DFT results

Within r²SCAN, Cd5SeS4 in I-4, tetragonal is found to have a total spin moment of 0.00 μB/formula unit.

TiV2N in C2221, orthorhombic was studied in r²SCAN, where its total spin moment equals 0.00 μB/formula unit.

Within optB88-vdW, CoNi3Al2 in P4mm (remark: another spin order may be lower) is found to have a total spin moment of 0.58 μB/formula unit.

Within GGA-PBEsol, Sc4TeS2 in Cmcm, orthorhombic is found to have a total spin moment of 0.00 μB/formula unit.

Within GGA-PBE, Ag2BaSiTe4 in I-42m is found to have a total spin moment of 0.00 μB/formula unit.

Within r2SCAN+rVV10, Ag2CuSbO4 in P1, triclinic (remark: the magnetic order is undecided) is found to have a total spin moment of 0.52 μB/formula unit.

Within r2SCAN+D4, TiS2 (titanium disulfide) in R-3m, rhombohedral is found to have a total spin moment of 0.00 μB/formula unit.

Within GGA-PBEsol, Mn3HgS2Se2 in R3m, rhombohedral (remark: another spin order may be lower) is found to have a total spin moment of 14.81 μB/formula unit.

Within GGA-PBEsol, Co3Bi in I4/mmm (remark: another spin order may be lower) is found to have a total spin moment of 2.57 μB/formula unit.

Within r²SCAN, ScTa4C5 in I4/m, tetragonal is found to have a total spin moment of 0.00 μB/formula unit.

BeSnAs2 in Pna21, orthorhombic was studied in r²SCAN, where its total spin moment equals 0.00 μB/formula unit.

Within r2SCAN+U, AgCu3F7 in C2/m, monoclinic is found to have a total spin moment of 0.00 μB/formula unit.